Simulation summary

## SrZn2Ga6 [P4/mmm]
r2SCAN results
field gradient Vzz (Sr): -0.93 ×10²¹ V/m²
field gradient's asymmetry (Sr): 0.00
quadrupole coupling size (Sr): 6.84 MHz
highest NQR line (Sr): 1.14 MHz
field gradient Vzz (Zn): -3.84 ×10²¹ V/m²
field gradient's asymmetry (Zn): 0.00

## LaTi3O7 [P21/m, monoclinic]
r2SCAN+U results
elastic constant (C11): 236 GPa
elastic constant (C12): 126 GPa
elastic constant (C13): 78.6 GPa
elastic constant (C22): 358 GPa
elastic constant (C23): 115 GPa
elastic constant (C33): 199 GPa

## Rb2VSe5 [C2]
r2SCAN+rVV10 shifted to the HSE06 gap results
refractive index at 589 nm (at 31° from c): 3.01
refractive index at 589 nm (at 14° from a): 2.61
refractive index at 589 nm (along b): 2.94

## Y2ScN3 [P-3m1]
HSE06 + spin-orbit coupling results
undoped conductivity over relaxation time (a, 600 K): 0.00056 ×10¹⁸ per Ω m s
undoped conductivity over relaxation time (a, 900 K): 0.026 ×10¹⁸ per Ω m s
undoped conductivity over relaxation time (c, 600 K): 0.00057 ×10¹⁸ per Ω m s
undoped conductivity over relaxation time (c, 900 K): 0.027 ×10¹⁸ per Ω m s

## VCrP2 [Pmc21, orthorhombic]
r2SCAN results
largest spin moment within a sphere: 2.44 μB
best other order less best altermagnet: -70 meV per magnetic atom

## bilayer InTeBr
r2SCAN+rVV10 results
work of separation: 0.205 J/m²
shear stiffness: 11.9 GPa/nm
gap between the layers' outermost nuclei: 2.43 Å

## ordered Mg0.5Zn0.5O [P3m1, trigonal]
r2SCAN results
rms displacement along one axis at 298 K (Mg): 0.082 Å
rms displacement along one axis at 298 K (Zn): 0.085 Å
rms displacement along one axis at 298 K (O): 0.080 Å

## YScMg6 [P4/mmm, tetragonal]
r2SCAN results
shear modulus: 18.2 GPa
Young's modulus: 47.9 GPa
Poisson ratio: 0.32
density: 2.41 g/cm³
hydrostatic bulk modulus: 43.3 GPa
universal anisotropy index: 11